DFT results

We ran rev-vdW-DF2 on monoclinic PbGe3S4 in #6 and found that its unit-cell volume (Z = 1) is 177.4 Å³ and its volume per atom is 22.18 Å³.

We ran DFT-r2SCAN on monoclinic lanthanum yttrium nitride La5YN6 in #12 and found that its volume of the unit cell (Z = 2) is 431.3 Å³.

We ran DFT-r2SCAN on α-rubidium telluride and found that its cell volume is 559.4 Å³ and its number of formula units Z is 4.

When triclinic VBSeS3 in #2 is calculated with r2SCAN+rVV10, the unit cell volume (Z = 4) is 475.7 Å³.